r2SCAN meta-GGA run on tetragonal NiAu4Zn2 in I4/mmm, tetragonal finished: bulk modulus = 138 GPa
r2SCAN+D4 run on nitronium nitrate (nitrogen pentoxide), under an applied pressure of 1 GPa (remark: doubtful) finished: mh* (harmonic average over directions) = 3.030 m_e